r2SCAN+rVV10 run on HgGa2Te3Se (P1) finished: conventional cell volume = 212.0 Å³, number of formula units Z = 1